Compound, Symmetry, System, Theory, Result, lab value
Au2In2BiSb, No. 115, +2% biaxial strain in the (001) plane, PET-OMat-S (machine-learned potential), lowest optical phonon at the zone centre (negative if imaginary) 38.24 cm⁻¹, -
Ca2AuAs, No. 160, -, DFT-PBEsol, lowest optical phonon at the zone centre (negative if imaginary) 67.76 cm⁻¹, -
CdMg2S2Se, No. 160, -, DFT-r2SCAN, lowest optical phonon at the zone centre (negative if imaginary) 46.43 cm⁻¹, -
Hg4ZnSe4Te, No. 44, -, DFT-PBEsol, lowest optical phonon at the zone centre (negative if imaginary) 18.50 cm⁻¹, -
Al2Tl2TeSe3, No. 156, -, optPBE-vdW, lowest optical phonon at the zone centre (negative if imaginary) 29.55 cm⁻¹, -
Ti3Ru, No. 71, -, DFT-PBEsol, lowest optical phonon at the zone centre (negative if imaginary) 171.8 cm⁻¹; electron-phonon coupling constant λ 0.676; electrons' mean free path at 300 K 3.281 nm, -
β-MgAgSb, P4/nmm, -, WC, lowest optical phonon at the zone centre (negative if imaginary) 49.46 cm⁻¹, -
CdGeAsSb, No. 9, "+2% biaxial strain in the (100) plane, other dimensions held", DFT-r2SCAN, lowest optical phonon at the zone centre (negative if imaginary) 43.93 cm⁻¹, -
Au2GeS3, No. 9, -, MACE-MPA-0 (machine-learned potential), lowest optical phonon at the zone centre (negative if imaginary) 26.69 cm⁻¹, -
WPtCd, No. 129, -, DFT-HSE06, lowest optical phonon at the zone centre (negative if imaginary) 22.46 cm⁻¹, -
SiH8, No. 119, at 0.5 GPa, HSE06+D3, lowest optical phonon at the zone centre (negative if imaginary) 65.66 cm⁻¹, -
La4SnPb3O4, No. 107, -, DFT-r2SCAN, lowest optical phonon at the zone centre (negative if imaginary) 35.27 cm⁻¹, -
In4NAs3, No. 38, -, DFT-HSE06, lowest optical phonon at the zone centre (negative if imaginary) 39.75 cm⁻¹, -
HfWPt4, No. 47, -, DFT-HSE06, lowest optical phonon at the zone centre (negative if imaginary) 76.81 cm⁻¹, -
IrRhPt10, No. 139, "+3% biaxial strain in the (001) plane, other dimensions held", PET-OMAD-S (machine-learned potential), lowest optical phonon at the zone centre (negative if imaginary) 45.55 cm⁻¹, -
Ti3MoSi2, No. 42, "+2% uniaxial strain along [010], other dimensions held", DFT-r2SCAN, lowest optical phonon at the zone centre (negative if imaginary) 162.8 cm⁻¹, -
chalcopyrite ZnGeP2, -, +0.5% biaxial strain in the (110) plane, DFT-r2SCAN, lowest optical phonon at the zone centre (negative if imaginary) 102.0 cm⁻¹; mean electronic relative permittivity 10.61; long-wavelength refractive index (mean over directions) 3.257, "unstrained ZnGeP2 (chalcopyrite, I-42d): electronic permittivity = 10.07, refractive index = 3.09"
CaYTeSe, No. 160, -, PET-OMat-S (machine-learned potential), lowest optical phonon at the zone centre (negative if imaginary) 116.3 cm⁻¹, -
Hg3SeTe2, No. 119, -, DFT-PBEsol, lowest optical phonon at the zone centre (negative if imaginary) 18.34 cm⁻¹, -
CuO, No. 131, -, BEEF-vdW, lowest optical phonon at the zone centre (negative if imaginary) 166.4 cm⁻¹, -
BSF, No. 38, -, HSE06+D3, lowest optical phonon at the zone centre (negative if imaginary) 79.76 cm⁻¹, -
W2IrPt, P4/mmm, -, SOGGA, lowest optical phonon at the zone centre (negative if imaginary) 102.1 cm⁻¹, -
Zr4PtCu, I422, -, EAM (force field), lowest optical phonon at the zone centre (negative if imaginary) 76.61 cm⁻¹, -
MgHg3ZnTe5, No. 160, at 1.5 GPa, DFT-r2SCAN, lowest optical phonon at the zone centre (negative if imaginary) 15.19 cm⁻¹, -
alpha-As2Te3, No. 12, +1% biaxial strain in the (001) plane, HSE06+D3, lowest optical phonon at the zone centre (negative if imaginary) 38.05 cm⁻¹, -
ScAgGa, No. 187, +0.75% uniaxial strain along [1-100], DFT-PBEsol, lowest optical phonon at the zone centre (negative if imaginary) 93.44 cm⁻¹, -
SrGaAlTe4, No. 125, -, DFT-r2SCAN, lowest optical phonon at the zone centre (negative if imaginary) 43.02 cm⁻¹, -
NbRh3, Pm-3m, -3% biaxial strain in the (111) plane, DFT-r2SCAN, lowest optical phonon at the zone centre (negative if imaginary) 138.3 cm⁻¹, -
CaZr2TeO8, No. 65, -1.5% biaxial strain in the (001) plane, DFT-PBEsol, lowest optical phonon at the zone centre (negative if imaginary) 68.59 cm⁻¹, -
Ti2VSi3, Amm2, -1.6% biaxial strain in the (100) plane, PET-OMat-S (machine-learned potential), lowest optical phonon at the zone centre (negative if imaginary) 163.0 cm⁻¹, -
EuAg2Zn2, No. 139, on the lattice of CaAg2Zn2, SevenNet-l3i5 (machine-learned potential), lowest optical phonon at the zone centre (negative if imaginary) 72.53 cm⁻¹, -
Ga2AlPAs2, No. 156, -, DFT-r2SCAN, lowest optical phonon at the zone centre (negative if imaginary) 61.11 cm⁻¹; mean lattice thermal conductivity at 300 K 37.12 W/(m K); lattice thermal conductivity across the c axis at 300 K 41.02 W/(m K); lattice thermal conductivity along the c axis at 300 K 29.31 W/(m K); mean lattice thermal conductivity at 300 K with a single isotope of each element 37.81 W/(m K), -